Calculated properties

Crystal  Symmetry  Theory  Result
CsCrV2O7  P2/c  hybrid DFT (HSE06)  computed band gap 3.1 eV
Hg5Zn2S7  I-4m2  PET-OMat-S (machine-learned potential)  shear modulus (Hill average) 19.72 GPa; Young's modulus (Hill average) 52.73 GPa; elastic constant C11 85.20 GPa; elastic constant C12 27.40 GPa; elastic constant C13 47.35 GPa; elastic constant C33 71.97 GPa